Within r2SCAN, CrRhSnO6 (space group P42nm) is found to have a magnetic polarization J of 0.12 T and a spin polarization ratio at the Fermi level of 100 %.